First-principles data

1. ordered Ga₀.₇₅Al₀.₂₅N in I4̄2m: r2SCAN volume per atom 11 Å³/atom